Calculated properties

Formula & Space group & Functional & Formation energy per atom [eV/atom] \\
\hline
SnGeTe₂ & Pm, no. 6 & r²SCAN+rVV10 & -0.1 \\